First-principles data

## MnS4Y2 (space group Fd-3m)
GGA-PBEsol results
largest spin moment on one atom: 4.220 μB
magnetocrystalline anisotropy (positive for an easy axis): 0.000 meV/atom
magnetocrystalline anisotropy per volume (positive for an easy axis): 0.000 MJ/m³
orbital moment of the most magnetic element: 0.003 μB
Poisson's ratio (Hill average): 0.341
longitudinal speed of sound in a polycrystal: 5.241 km/s

## F6FeNb (space group Fm-3m)
HSE06 results
largest spin moment on one atom: 3.747 μB